Task: estimate the HSE06 + SOC result for electrons in RbNaMgP2O7 (Cmc21).
Answer: thermopower at room temperature for a doping level of 1e+18 cm⁻³ -418 μV K⁻¹, thermopower at room temperature for a doping level of 1e+19 cm⁻³ -226 μV K⁻¹ and thermopower at room temperature for a doping level of 1e+20 cm⁻³ -75 μV K⁻¹